Computed values

compound, space group, theory, result
BiSeI, "P2_1/m, #11", r2SCAN+rVV10, density of states effective mass of holes 3.8 m0; VB effective density of states at 300 K 1.8e+20 cm⁻³; energy separation between the two highest valence bands 0.16 eV
Mg-Ga-Al compound Mg3Ga8Al3, "Immm, #71", DFT (r2SCAN), Re εr at 633 nm wavelength -29; imaginary relative permittivity (2nk) at 633 nm 39
Sr2Ni2Ag, Immm, DFT (r2SCAN), imaginary part of the interband dielectric function at 3 eV 9.5; imaginary part of the interband dielectric function at 5 eV 2.4
La-Pd-Ga compound La5PdGa2, "Pbam, #55", DFT (r2SCAN), density of electronic states at εF 1.02 per eV per atom